Simulation summary

optB88-vdW gives Cl1 Cs2 F5 Fe1 Na1 (space group #107) a largest atomic spin magnetic moment of 4.072 Bohr magnetons.